First-principles data

orthorhombic Ag2ScF5 [Immm]
functional: r²SCAN+D3(BJ)-ATM
unit-cell volume (Z = 2): 227.9 Å³

tetragonal ordered Hf0.5Zr1.5Au [P4mm]
functional: SevenNet-l3i5 (machine-learned potential)
cell volume V (6 atoms): 127.5 Å³

tetragonal VZn2 [I4/mmm]
functional: DFT-r2SCAN
unit cell volume: 82.92 Å³
number of formula units Z: 2

monoclinic Ca4PNBr2 [P2/m]
functional: PET-OMAD-S (machine-learned potential)
unit-cell volume: 183.8 Å³
number of atoms in the cell: 8
volume per atom: 22.97 Å³

rhombohedral Ti2NbCN2 [R-3m]
functional: DFT-r2SCAN
unit-cell volume (hexagonal axes): 362.2 Å³
number of formula units Z: 6

orthorhombic Zn5MnPt6 [Immm]
functional: SevenNet-0 (machine-learned potential)
remark: not the ground state
volume of the unit cell (Z = 2): 353.5 Å³

Sm5Ru2 [C2/c]
functional: DFT-PBE
unit-cell volume (Z = 4): 770.8 Å³

orthorhombic KPH2 [Imm2]
functional: DFT-HSE06
cell volume (8 atoms): 166.2 Å³

ZnTiO3 [Imma]
functional: r²SCAN+U
unit cell volume: 891.2 Å³
number of atoms in the cell: 80

cubic LuIn3 [Pm-3m]
functional: DFT-PBEsol
unit-cell volume: 92.60 Å³
number of formula units Z: 1

orthorhombic ScGaGe [Cmcm]
functional: DFT-r2SCAN
volume of the unit cell: 217.1 Å³
number of formula units Z: 4

tetragonal ordered Zn0.25Cd0.75Se [I-42m]
functional: CHGNet 0.3.0+D3(BJ) (machine-learned potential)
unit cell volume (16 atoms): 401.0 Å³
volume per atom: 25.06 Å³

orthorhombic InGa5Al2P6Sb2 [Fmm2]
functional: DFT-r2SCAN
cell volume V (64 atoms): 1465 Å³

monoclinic NaTlAs [C2/m]
functional: DFT (LDA)
unit cell volume (12 atoms): 294.6 Å³

trigonal AlB5N5P [P3m1]
functional: r²SCAN+D3(BJ)
volume of the unit cell (Z = 1): 110.0 Å³

cubic K2NaIrF6 [Fm-3m]
functional: DFT-HSE06
unit-cell volume: 606.9 Å³
number of atoms in the cell: 40